Crystal & Space group & Functional & Result \\
\hline
InB$_4$P$_5$ & R3m & LDA & cell volume (hexagonal axes, Z = 3) 408.6 Å³; volume per atom 13.62 Å³ \\
LiAlTe2 & R3m & LAK & unit cell volume (hexagonal axes, Z = 3) 372.5 Å³ \\